{"formula": "Ge₄TeSe₃", "sg": "R3m", "case": "p-type carriers", "xc": "r2SCAN+SOC", "remark": "The undoped crystal's own electrons and holes change the coefficient by 10 μV/K or more up to 10¹⁸ per cm³ at 300 K, up to 10¹⁹ at 600 K and up to 10²⁰ at 900 K, and the second set's often at heavier doping and lower temperature too. Those values hang on the gap, and on giving electrons and holes the same relaxation time. r2SCAN usually makes a gap too narrow. HSE06 gives these bands a gap of 0.21 eV", "thermopower at 600 K for a doping level of 1e+18 cm⁻³ [μV K⁻¹]": 4, "thermopower at 600 K for a doping level of 1e+19 cm⁻³ [μV K⁻¹]": 139, "thermopower at 600 K for a doping level of 1e+20 cm⁻³ [μV K⁻¹]": 191, "thermopower at 600 K for a doping level of 1e+21 cm⁻³ [μV K⁻¹]": 70}
{"formula": "Sr3InP3", "sg": "Pnma", "case": "holes", "xc": "r2SCAN+SOC", "remark": "The undoped crystal's own electrons and holes change the coefficient by 10 μV/K or more up to 10¹⁸ per cm³ at 900 K, and the second set's often at heavier doping and lower temperature too. Those values hang on the gap, and on giving electrons and holes the same relaxation time. r2SCAN usually makes a gap too narrow. HSE06 gives these bands a gap of 1.42 eV", "thermopower at 600 K for a doping level of 1e+18 cm⁻³ [μV K⁻¹]": 582, "thermopower at 600 K for a doping level of 1e+19 cm⁻³ [μV K⁻¹]": 385, "thermopower at 600 K for a doping level of 1e+20 cm⁻³ [μV K⁻¹]": 205, "thermopower at 600 K for a doping level of 1e+21 cm⁻³ [μV K⁻¹]": 95}
{"formula": "YInS₂", "sg": "R3m", "case": "n-type carriers", "xc": "r2SCAN+SOC", "remark": "The undoped crystal's own electrons and holes change the coefficient by 10 μV/K or more up to 10¹⁸ per cm³ at 900 K, and the second set's often at heavier doping and lower temperature too. Those values hang on the gap, and on giving electrons and holes the same relaxation time. r2SCAN usually makes a gap too narrow. HSE06 gives these bands a gap of 1.46 eV", "thermopower at 600 K for a doping level of 1e+18 cm⁻³ [μV K⁻¹]": -687, "thermopower at 600 K for a doping level of 1e+19 cm⁻³ [μV K⁻¹]": -490, "thermopower at 600 K for a doping level of 1e+20 cm⁻³ [μV K⁻¹]": -299, "thermopower at 600 K for a doping level of 1e+21 cm⁻³ [μV K⁻¹]": -143}
{"formula": "Rb₂TeSe₄", "sg": "C2/m", "case": "n-type carriers", "xc": "HSE06+SOC", "thermopower at 600 K for a doping level of 1e+18 cm⁻³ [μV K⁻¹]": -625, "thermopower at 600 K for a doping level of 1e+19 cm⁻³ [μV K⁻¹]": -428, "thermopower at 600 K for a doping level of 1e+20 cm⁻³ [μV K⁻¹]": -236, "thermopower at 600 K for a doping level of 1e+21 cm⁻³ [μV K⁻¹]": -93}
{"formula": "MoNiP₂", "sg": "P6₃/mmc", "case": "n-type carriers", "xc": "HSE06+SOC", "thermopower at 600 K for a doping level of 1e+18 cm⁻³ [μV K⁻¹]": -1, "thermopower at 600 K for a doping level of 1e+19 cm⁻³ [μV K⁻¹]": -1}
{"formula": "Sr₃AgSbO₆", "sg": "R-3c", "case": "p-type carriers", "xc": "r2SCAN+SOC", "remark": "The holes are so heavy that they may hop rather than move in bands, which the calculation assumes", "thermopower at 600 K for a doping level of 1e+18 cm⁻³ [μV K⁻¹]": 799, "thermopower at 600 K for a doping level of 1e+19 cm⁻³ [μV K⁻¹]": 600, "thermopower at 600 K for a doping level of 1e+20 cm⁻³ [μV K⁻¹]": 402, "thermopower at 600 K for a doping level of 1e+21 cm⁻³ [μV K⁻¹]": 203}
{"formula": "LaTaO₄ (lanthanum orthotantalate)", "sg": "Pbca", "case": "n-type carriers", "xc": "HSE06+SOC", "thermopower at 600 K for a doping level of 1e+18 cm⁻³ [μV K⁻¹]": -604, "thermopower at 600 K for a doping level of 1e+19 cm⁻³ [μV K⁻¹]": -406, "thermopower at 600 K for a doping level of 1e+20 cm⁻³ [μV K⁻¹]": -208, "thermopower at 600 K for a doping level of 1e+21 cm⁻³ [μV K⁻¹]": -42}
{"formula": "SrMgBiF", "sg": "P4/nmm", "case": "n-type carriers", "xc": "r2SCAN+SOC", "remark": "The undoped crystal's own electrons and holes change the coefficient by 10 μV/K or more up to 10¹⁸ per cm³ at 900 K, and the second set's often at heavier doping and lower temperature too. Those values hang on the gap, and on giving electrons and holes the same relaxation time. r2SCAN usually makes a gap too narrow. HSE06 gives these bands a gap of 0.78 eV", "thermopower at 600 K for a doping level of 1e+18 cm⁻³ [μV K⁻¹]": -485, "thermopower at 600 K for a doping level of 1e+19 cm⁻³ [μV K⁻¹]": -296, "thermopower at 600 K for a doping level of 1e+20 cm⁻³ [μV K⁻¹]": -158, "thermopower at 600 K for a doping level of 1e+21 cm⁻³ [μV K⁻¹]": -65}
{"formula": "scheelite-type silver(I) perrhenate", "case": "n-type carriers", "xc": "r2SCAN+SOC", "thermopower at 600 K for a doping level of 1e+18 cm⁻³ [μV K⁻¹]": -668, "thermopower at 600 K for a doping level of 1e+19 cm⁻³ [μV K⁻¹]": -470, "thermopower at 600 K for a doping level of 1e+20 cm⁻³ [μV K⁻¹]": -275, "thermopower at 600 K for a doping level of 1e+21 cm⁻³ [μV K⁻¹]": -102}
{"formula": "Ba₂BiScO₅", "sg": "Cmc2₁", "case": "n-type carriers", "xc": "HSE06+SOC", "thermopower at 600 K for a doping level of 1e+18 cm⁻³ [μV K⁻¹]": -684, "thermopower at 600 K for a doping level of 1e+19 cm⁻³ [μV K⁻¹]": -486, "thermopower at 600 K for a doping level of 1e+20 cm⁻³ [μV K⁻¹]": -288, "thermopower at 600 K for a doping level of 1e+21 cm⁻³ [μV K⁻¹]": -99}
{"formula": "NaInSe₂", "sg": "R-3m", "case": "n-type carriers", "xc": "HSE06+SOC", "thermopower at 600 K for a doping level of 1e+18 cm⁻³ [μV K⁻¹]": -554, "thermopower at 600 K for a doping level of 1e+19 cm⁻³ [μV K⁻¹]": -357, "thermopower at 600 K for a doping level of 1e+20 cm⁻³ [μV K⁻¹]": -174, "thermopower at 600 K for a doping level of 1e+21 cm⁻³ [μV K⁻¹]": -53}
{"formula": "LiYS2", "sg": "R-3m", "case": "holes", "xc": "HSE06+SOC", "thermopower at 600 K for a doping level of 1e+18 cm⁻³ [μV K⁻¹]": 642, "thermopower at 600 K for a doping level of 1e+19 cm⁻³ [μV K⁻¹]": 444, "thermopower at 600 K for a doping level of 1e+20 cm⁻³ [μV K⁻¹]": 249, "thermopower at 600 K for a doping level of 1e+21 cm⁻³ [μV K⁻¹]": 102}
{"formula": "Ca₄GeN₄", "sg": "P2₁/c", "case": "n-type carriers", "xc": "HSE06+SOC", "thermopower at 600 K for a doping level of 1e+18 cm⁻³ [μV K⁻¹]": -460, "thermopower at 600 K for a doping level of 1e+19 cm⁻³ [μV K⁻¹]": -267, "thermopower at 600 K for a doping level of 1e+20 cm⁻³ [μV K⁻¹]": -104}
{"formula": "hexagonal trisodium antimonide", "case": "n-type carriers", "xc": "HSE06+SOC", "thermopower at 600 K for a doping level of 1e+18 cm⁻³ [μV K⁻¹]": -305, "thermopower at 600 K for a doping level of 1e+19 cm⁻³ [μV K⁻¹]": -134, "thermopower at 600 K for a doping level of 1e+20 cm⁻³ [μV K⁻¹]": -44}
{"formula": "Ba₂Si₃O₈ (dibarium trisilicate)", "sg": "P2₁", "case": "p-type carriers", "xc": "r2SCAN+SOC", "remark": "The holes are so heavy that they may hop rather than move in bands, which the calculation assumes", "thermopower at 600 K for a doping level of 1e+18 cm⁻³ [μV K⁻¹]": 769, "thermopower at 600 K for a doping level of 1e+19 cm⁻³ [μV K⁻¹]": 571, "thermopower at 600 K for a doping level of 1e+20 cm⁻³ [μV K⁻¹]": 372, "thermopower at 600 K for a doping level of 1e+21 cm⁻³ [μV K⁻¹]": 173}
{"formula": "high-temperature clinoenstatite (magnesium metasilicate)", "sg": "C2/c", "case": "p-type carriers", "xc": "HSE06+SOC", "thermopower at 600 K for a doping level of 1e+18 cm⁻³ [μV K⁻¹]": 745, "thermopower at 600 K for a doping level of 1e+19 cm⁻³ [μV K⁻¹]": 547, "thermopower at 600 K for a doping level of 1e+20 cm⁻³ [μV K⁻¹]": 349, "thermopower at 600 K for a doping level of 1e+21 cm⁻³ [μV K⁻¹]": 155}
{"formula": "BaLaAuSe₂S", "sg": "Cmcm", "case": "p-type carriers", "xc": "r2SCAN+SOC", "thermopower at 600 K for a doping level of 1e+18 cm⁻³ [μV K⁻¹]": 584, "thermopower at 600 K for a doping level of 1e+19 cm⁻³ [μV K⁻¹]": 389, "thermopower at 600 K for a doping level of 1e+20 cm⁻³ [μV K⁻¹]": 215, "thermopower at 600 K for a doping level of 1e+21 cm⁻³ [μV K⁻¹]": 109}
{"formula": "In₂AlP₃", "sg": "I-4m2", "case": "n-type carriers", "xc": "r2SCAN+SOC", "thermopower at 600 K for a doping level of 1e+18 cm⁻³ [μV K⁻¹]": -475, "thermopower at 600 K for a doping level of 1e+19 cm⁻³ [μV K⁻¹]": -300, "thermopower at 600 K for a doping level of 1e+20 cm⁻³ [μV K⁻¹]": -175, "thermopower at 600 K for a doping level of 1e+21 cm⁻³ [μV K⁻¹]": -87}
{"formula": "Bi₃In₃S₈", "sg": "R-3m", "case": "n-type carriers", "xc": "r2SCAN+SOC", "remark": "The undoped crystal's own electrons and holes change the coefficient by 10 μV/K or more up to 10²⁰ per cm³ at 300 K, up to 10²¹ at 600 K and up to 10²¹ at 900 K, and the second set's often at heavier doping and lower temperature too. Those values hang on the overlap, and on giving electrons and holes the same relaxation time. r2SCAN can close a real gap. HSE06 gives these bands no gap", "thermopower at 600 K for a doping level of 1e+18 cm⁻³ [μV K⁻¹]": -4, "thermopower at 600 K for a doping level of 1e+19 cm⁻³ [μV K⁻¹]": -4, "thermopower at 600 K for a doping level of 1e+20 cm⁻³ [μV K⁻¹]": -4, "thermopower at 600 K for a doping level of 1e+21 cm⁻³ [μV K⁻¹]": 0}
{"formula": "MgS (magnesium monosulfide)", "sg": "R3m", "case": "p-type carriers", "xc": "HSE06+SOC", "thermopower at 600 K for a doping level of 1e+18 cm⁻³ [μV K⁻¹]": 730, "thermopower at 600 K for a doping level of 1e+19 cm⁻³ [μV K⁻¹]": 532, "thermopower at 600 K for a doping level of 1e+20 cm⁻³ [μV K⁻¹]": 340, "thermopower at 600 K for a doping level of 1e+21 cm⁻³ [μV K⁻¹]": 173}
{"formula": "Cs₂SiP₂", "sg": "Ibam", "case": "n-type carriers", "xc": "r2SCAN+SOC", "thermopower at 600 K for a doping level of 1e+18 cm⁻³ [μV K⁻¹]": -702, "thermopower at 600 K for a doping level of 1e+19 cm⁻³ [μV K⁻¹]": -504, "thermopower at 600 K for a doping level of 1e+20 cm⁻³ [μV K⁻¹]": -308, "thermopower at 600 K for a doping level of 1e+21 cm⁻³ [μV K⁻¹]": -125}
{"formula": "CsBiO2", "sg": "C2/c", "case": "electrons", "xc": "HSE06+SOC", "thermopower at 600 K for a doping level of 1e+18 cm⁻³ [μV K⁻¹]": -669, "thermopower at 600 K for a doping level of 1e+19 cm⁻³ [μV K⁻¹]": -471, "thermopower at 600 K for a doping level of 1e+20 cm⁻³ [μV K⁻¹]": -276, "thermopower at 600 K for a doping level of 1e+21 cm⁻³ [μV K⁻¹]": -100}
{"formula": "Sr₂SiO₄ (distrontium silicate)", "sg": "Fddd", "case": "p-type carriers", "xc": "r2SCAN+SOC", "thermopower at 600 K for a doping level of 1e+18 cm⁻³ [μV K⁻¹]": 774, "thermopower at 600 K for a doping level of 1e+19 cm⁻³ [μV K⁻¹]": 576, "thermopower at 600 K for a doping level of 1e+20 cm⁻³ [μV K⁻¹]": 378, "thermopower at 600 K for a doping level of 1e+21 cm⁻³ [μV K⁻¹]": 181}
{"formula": "Ba3WO6", "sg": "R-3", "case": "holes", "xc": "HSE06+SOC", "remark": "The holes are so heavy that they may hop rather than move in bands, which the calculation assumes", "thermopower at 600 K for a doping level of 1e+18 cm⁻³ [μV K⁻¹]": 844, "thermopower at 600 K for a doping level of 1e+19 cm⁻³ [μV K⁻¹]": 646, "thermopower at 600 K for a doping level of 1e+20 cm⁻³ [μV K⁻¹]": 447, "thermopower at 600 K for a doping level of 1e+21 cm⁻³ [μV K⁻¹]": 251}